Calculated properties

Within r²SCAN, BaSrCa2Rh intermetallic in P4/mmm is found to have a bare plasma frequency ωpl of 2.53 eV, a root-mean-square Fermi velocity of 4.11 ×10⁵ m/s, a ρλ of 33.7 ×10⁻¹⁶ Ω m², a minimum plasma energy ħω_p of 2.44 eV, a ħω_p (max) of 2.57 eV and a best-axis ρλ of 32.9 ×10⁻¹⁶ Ω m².

Within r²SCAN, La5Y4Mg intermetallic in P4/mmm is found to have a bare plasma frequency ωpl of 2.91 eV, a root-mean-square Fermi velocity of 3.49 ×10⁵ m/s, a ρλ of 21.5 ×10⁻¹⁶ Ω m², a minimum plasma energy ħω_p of 0.92 eV, a ħω_p (max) of 3.51 eV and a best-axis ρλ of 14.9 ×10⁻¹⁶ Ω m².